| compound | symmetry | system | theory | remark | result | experimental value |
|---|---|---|---|---|---|---|
| tetragonal BiIn$_{2}$Pt$_{8}$ | P4/mmm | - | DFT (r2SCAN) | - | bulk modulus 187 GPa | - |
| Ca2BeSi2O7 | P-421m | - | DFT (r2SCAN) | - | pressure dependence ∂ν$_{i}$/∂P of the highest-frequency vibration 4.3 cm-1/GPa; Grüneisen parameter γ$_{i}$ of the highest-wavenumber mode 0.50; min. Grüneisen γ (modes ≥ 50 cm-1) 0.19; B 118 GPa | - |
| CdMnPa2O8 | C2 | - | DFT (r2SCAN) | - | 5f orbital population per Pa atom (occupied states) 1.4; Pa 5f-band center vs. VBM (occupied states) -2.14 eV; 2p orbital population per O atom (occupied states) 4.7; O 2p-band center vs. VBM (occupied states) -2.46 eV | - |
| melt-quenched amorphous lanthanum-hafnium-oxygen (18.2 at.% La, 18.2 at.% Hf and 63.6 at.% O) | - | Zr-on-Hf substitution, mean over sites | hybrid DFT (HSE06) | this method missed its lab check; a learned potential made the glass; only 1 of 6 sites gave a value | vertical level position in the gap measured from E$_{V}$, charge change +1 to 0 2.63 eV; vertical trap depth below the conduction band edge for q = +1 → 0 2.77 eV | - |
| hexagonal N$_{3}$Sr$_{3}$W | P6$_{3}$/m | - | DFT (r2SCAN) | - | C$_{abs}$/V of a small sphere in water (400–700 nm) 9.0 μm²/μm³; C$_{abs}$/V of a small sphere in water (700–1350 nm) 5.2 μm²/μm³ | - |
| IrSn$_{2}$ | - | (311) slab, about 8 Å thick, with Ge for the outermost Sn | DFT-PBEsol | - | vacuum work function 4.67 eV | - |
| cubic Ba$_{3}$Nb$_{4}$O$_{12}$ | Im$\bar{3}$m | - | DFT (r2SCAN) | - | average Bader volume of Ba 20.6 Å^3; average Bader volume of Nb 9.6 Å^3; average Bader volume of O 13.5 Å^3 | - |
| Rb2BaCd2Se4 | C2/m | - | r2SCAN+rVV10 | - | n-type DOS effective mass 0.25 m0; effective density of states for electrons at room temperature 3.2e+18 cm^-3; energy difference between the first and second conduction bands 0.89 eV; hole eff. mass 1.2 m0; hole density-of-states effective mass 3.4 m0; N$_{V}$ (300 K) 1.6e+20 cm^-3 | - |
| orthorhombic BaO$_{5}$Tb$_{2}$Zn | Pnma | - | DFT (r2SCAN) | - | pressure dependence ∂ν$_{i}$/∂P of the highest-frequency vibration 5.9 cm-1/GPa; Grüneisen parameter γ$_{i}$ of the highest-wavenumber mode 1.36; min. Grüneisen γ (modes ≥ 50 cm-1) 0.84; B 139 GPa | - |
| Fe$_{1.5}$Rh$_{0.5}$MnAl | I4mm | randomly substituted solid solution | DFT (r2SCAN) | - | mean separation between nearest-neighbor iron atoms 2.74 angstrom; average Fe–Rh bond length 2.92 angstrom; average Fe–Mn bond length 2.59 angstrom; average Fe–Al bond length 2.60 angstrom; mean separation between nearest-neighbor rhodium atoms 2.96 angstrom; average Rh–Mn bond length 2.60 angstrom | - |
| tetragonal HfMoTiZn | P4mm | - | DFT (r2SCAN) | - | (ρλ)_max (worst transport axis) 15.0 ×10⁻¹⁶ Ω m² | - |
| MnAgAu2 | I-4m2 | - | DFT (r2SCAN) | - | electric field gradient (EFG) V$_{zz}$ at manganese nuclei 0.59 ×10²¹ V/m²; η$_{Q}$(Mn) 0.01; magnitude of C$_{Q}$(Mn) 4.74 MHz; Mn NQR frequency ν$_{NQR}$ (highest line) 1.42 MHz; electric field gradient (EFG) V$_{zz}$ at silver nuclei 1.99 ×10²¹ V/m²; η$_{Q}$(Ag) 0.02 | - |
| HoCdRhO4 | Imma | - | DFT (r2SCAN) | - | n-type DOS effective mass 0.49 m0; effective density of states for electrons at room temperature 8.6e+18 cm^-3; energy difference between the first and second conduction bands 1.25 eV; hole eff. mass 1.6 m0; hole density-of-states effective mass 1.7 m0; N$_{V}$ (300 K) 5.5e+19 cm^-3 | - |
| C4H6CuO5 | Pmn21 | - | r2SCAN+rVV10 | - | formation energy relative to the convex hull 114 meV atom⁻¹; cohesive energy of the solid 4.70 eV/atom; density 2.35 g/cm^3 | - |
| TcSCl3 | P1 | - | r2SCAN+rVV10 | - | cohesive energy of the solid 3.56 eV/atom; density 3.15 g/cm^3 | - |
| tetragonal O$_{5}$TaV | P4/n | - | DFT (r2SCAN) | - | bulk modulus 53 GPa | - |
| PdSe$_{3}$Sn | - | Bi-on-Se substitution (next to 3 Pd) in a sheet, 1 in 12 | hybrid DFT (HSE06) | doubtful | vacuum work function 5.60 eV | - |
| SiAsS | P-1 | - | r2SCAN+rVV10 | - | V/N 23.2 Å³/atom | - |
| tetragonal Ag$_{2}$Ba$_{5}$Mg | I4/mcm | - | DFT (r2SCAN) | metallic, and in good metals electrons carry most of the heat | B/G 2.46; longitudinal wave velocity 2.40 km s⁻¹; shear-wave speed c$_{s}$ 1.23 km s⁻¹; average sound velocity 1.38 km s⁻¹; Debye temperature 116 K; glass limit of κ$_{lat}$ 0.22 W/m-K | - |
| NTi | - | on the r2SCAN structure | RPA | - | binding energy per atom relative to free atoms 6.45 eV/atom | cohesive energy 6.62 eV per atom (NaCl type) |
| Ca2Al2Ge3 | C2/m | - | DFT (r2SCAN) | - | Fermi-level density of states 0.31 per eV per atom | - |
| rhombohedral RbHoO$_{2}$(10$\bar{1}$4) deposited on tetragonal GeO$_{2}$(110) | - | - | r2SCAN+rVV10 with HSE06 band edges | 4f levels left out | ΔE$_{v}$ (RbHoO$_{2}$ relative to GeO$_{2}$) 1.06 eV; ΔE$_{c}$ (RbHoO$_{2}$ relative to GeO$_{2}$) 2.38 eV | - |
| cubic RuAl(110) on top of hexagonal SrAgP(0001), coincidence cell 3 | - | - | r2SCAN+rVV10 | - | minimum interfacial distance 2.23 angstrom; interfacial dipole 0.539 eV | - |
| tetragonal As$_{2}$Ni$_{7}$Sb$_{2}$Ti | I4/mmm | - | DFT (r2SCAN) | - | interband part of Im ε(ω) at a photon energy of 3 eV 16; interband part of Im ε(ω) at a photon energy of 5 eV 7.6 | - |